NaNb₉C₆S₆ in P31m by DFT-r2SCAN → total spin moment 0.00 μB per formula unit
Li₂Ga₂GeS₆ in Fdd2 by DFT-HSE06 → total spin moment 0.00 μB per formula unit
InMnF₄ in P4̄3m by LDA+U (remark: not the ground state) → total spin moment 4.48 μB per formula unit
Na₂CaSbH in P4/mmm by r²SCAN+rVV10 → total spin moment 0.00 μB per formula unit
ErRh₂Si₂ in I4/mmm by DFT-PBE (remark: 4f moments left out) → total spin moment 0.00 μB per formula unit
RaCd₂As₂ in P3̄m1 by DFT-HSE06 → total spin moment 0.00 μB per formula unit
fergusonite-type EuTaO₄ by GAM → total spin moment 6.0 μB per formula unit
hexagonal perovskite Ba₃MgIr₂O₉ by DFT-r2SCAN → total spin moment 0.00 μB per formula unit
α-GaGeTe by r²SCAN+rVV10 → total spin moment 0.00 μB per formula unit
CuNiF₄ in Pc by r²SCAN+U → total spin moment 0.00 μB per formula unit
V₂CoNi₂Si₄ in P3m1 by DFT-PBEsol (remark: another spin order may be lower) → total spin moment 1.38 μB per formula unit
NbPtCo₂ in Amm2 by DFT (LDA) (remark: another spin order may be lower) → total spin moment 0.76 μB per formula unit
FeNi₇ in Fm3̄m by DFT-r2SCAN → total spin moment 7.98 μB per formula unit
Cd₂MnSiO₆ in Fm3̄m by DFT (LDA) (remark: not the ground state) → total spin moment 3.00 μB per formula unit
BiInS4 in P2/m by vdW-DF3-opt2 → total spin moment 0.00 μB per formula unit
TbBr in R-3m by optB86b-vdW (remark: 4f moments left out) → total spin moment 0.00 μB per formula unit